Calculated properties

Calculations on Ti2AlC MAX phase (P63/mmc, No. 194) with AM05 yield a magnetic moment of 0.00 μB per formula unit.
Calculations on Ni2TiSn (P4/mmm, No. 123) with r2SCAN yield a magnetic moment per formula unit of 0.00 μB.
With r2SCAN, we obtain for NaCoPt2O6 (R3) a magnetic moment of 0.00 μB per formula unit.
Calculations on SrFe2O4 (R32, No. 155) with r2SCAN+U yield a total spin moment of 0.00 μB per formula unit.
Calculations on AgHg3Si2OF13 (R3m, No. 160) with r2SCAN yield a total spin moment per formula unit of 0.00 μB.
With r2SCAN, we obtain for NaV4O8 (I-4, No. 82) a total magnetic moment of 5.00 μB per formula unit.
With r2SCAN, we obtain for NiTc2O8 (C2/c, No. 15) a total magnetic moment of 0.00 μB per formula unit.
With r2SCAN, we obtain for TaIrCo6 (P4/mmm, No. 123) (remark: another spin order may be lower) a net magnetic moment of 9.03 μB/formula unit.